| crystal | space group | theory | result |
|---|---|---|---|
| Sc5Al | Cmmm | the RPA on formation and cohesion (on r²SCAN's orbitals) | atomisation energy per atom within the random phase approximation (RPA) 3.96 eV per atom; RPA-calculated E_form -0.139 eV per atom |
| melilite-type Ba2MgSi2O7 | - | the RPA on formation and cohesion (on r²SCAN's orbitals) | atomisation energy per atom within the random phase approximation (RPA) 5.86 eV per atom; RPA-calculated E_form -3.27 eV per atom |
| SrIn2Bi2 | P63/mmc | the RPA on formation and cohesion (on r²SCAN's orbitals) | atomisation energy per atom within the random phase approximation (RPA) 2.73 eV per atom |
| Ti3InN | Pm-3m | the RPA on formation and cohesion (on r²SCAN's orbitals) | atomisation energy per atom within the random phase approximation (RPA) 5.07 eV per atom |
| ordered MgTe0.75Se0.25 | Pm-3m | the RPA on formation and cohesion (on r²SCAN's orbitals) | atomisation energy per atom within the random phase approximation (RPA) 2.94 eV per atom; RPA-calculated E_form -1.13 eV per atom |
| HfTiC2 | R-3m | the RPA on formation and cohesion (on r²SCAN's orbitals) | atomisation energy per atom within the random phase approximation (RPA) 7.24 eV per atom |
| SrMg(CO3)2 | R-3 | the RPA on formation and cohesion (on r²SCAN's orbitals) | atomisation energy per atom within the random phase approximation (RPA) 5.53 eV per atom; RPA-calculated E_form -2.348 eV per atom |